Formula, Space group, Functional, Result
TlCaSCl, "R3m, rhombohedral", r2SCAN+rVV10, density-of-states mass of conduction electrons 2.6 m0; CB effective density of states at 300 K 1.1e+20 per cm³; energy separation to the next conduction band 1.07 eV; hole eff. mass 0.83 m0; hole density-of-states effective mass 0.98 m0; hole effective density of states (Nv) at 300 K 2.4e+19 per cm³
Ca3Co2Te2O12, P1, r2SCAN+U, effective mass of holes in a direction inclined at 12° to [111] 4.0 m0; effective mass of holes in a direction inclined at 10° to [1−10] 4.3 m0; effective mass of holes in a direction inclined at 17° to [11−1] 8.1 m0